Calculated properties

Crystal & Symmetry & Theory & Specific surface energy [J/m^2] \\
\hline
tetragonal Ba-Zn-Ga compound BaZnGa3 (103) surface & I4mm & r2SCAN & 0.84 \\